[r²SCAN+rVV10] Na₃InPu₃Se₈ in R-3m: Vzz(Na) = -0.12 ×10²¹ V/m², EFG asymmetry parameter η at the Na site = 0.31, modulus of the sodium nuclear quadrupole coupling e²Qq/h = 0.300 MHz, maximum sodium nuclear quadrupole resonance (NQR) frequency = 0.152 MHz, Vzz(In) = -0.68 ×10²¹ V/m², EFG asymmetry parameter η at the In site = 0.00
[DFT-r2SCAN] zircon-type ytterbium orthovanadate: Vzz(V) = -3.78 ×10²¹ V/m², EFG asymmetry parameter η at the V site = 0.10, modulus of the vanadium nuclear quadrupole coupling e²Qq/h = 4.75 MHz, maximum vanadium nuclear quadrupole resonance (NQR) frequency = 1.02 MHz, Vzz(O) = 2.05 ×10²¹ V/m², EFG asymmetry parameter η at the O site = 0.85
[DFT-r2SCAN] Zr₄In₂CO in P-3m1: Vzz(O) = -1.12 ×10²¹ V/m², EFG asymmetry parameter η at the O site = 0.00, modulus of the oxygen nuclear quadrupole coupling e²Qq/h = 0.691 MHz, maximum oxygen nuclear quadrupole resonance (NQR) frequency = 0.207 MHz
[DFT-r2SCAN] Y₅AlGe₅ in Cmcm: Vzz(Al) = -2.33 ×10²¹ V/m², EFG asymmetry parameter η at the Al site = 0.25, modulus of the aluminum nuclear quadrupole coupling e²Qq/h = 8.25 MHz, maximum aluminum nuclear quadrupole resonance (NQR) frequency = 2.44 MHz
[r²SCAN+rVV10] C₁₃H₁₅NO₅ in P-1: Vzz(N) = 2.91 ×10²¹ V/m², EFG asymmetry parameter η at the N site = 0.94, modulus of the nitrogen nuclear quadrupole coupling e²Qq/h = 1.44 MHz, maximum nitrogen nuclear quadrupole resonance (NQR) frequency = 1.42 MHz
[DFT-r2SCAN] Na₃Tl₃CoO₈ in R-3m: Vzz(Co) = 12.7 ×10²¹ V/m², EFG asymmetry parameter η at the Co site = 0.00, modulus of the cobalt nuclear quadrupole coupling e²Qq/h = 129 MHz, maximum cobalt nuclear quadrupole resonance (NQR) frequency = 27.6 MHz
[r²SCAN+rVV10] Rb₃LiSc₂Cl₉ in P-3m1: Vzz(Li) = 0.00 ×10²¹ V/m², Vzz(Sc) = -1.47 ×10²¹ V/m², EFG asymmetry parameter η at the Sc site = 0.00, modulus of the scandium nuclear quadrupole coupling e²Qq/h = 7.83 MHz, maximum scandium nuclear quadrupole resonance (NQR) frequency = 1.68 MHz
[DFT-r2SCAN] RbAs₄F₁₃ in I-4: Vzz(Rb) = -4.28 ×10²¹ V/m², EFG asymmetry parameter η at the Rb site = 0.00, modulus of the rubidium nuclear quadrupole coupling e²Qq/h = 13.8 MHz, maximum rubidium nuclear quadrupole resonance (NQR) frequency = 6.91 MHz, Vzz(As) = -26.9 ×10²¹ V/m², EFG asymmetry parameter η at the As site = 0.11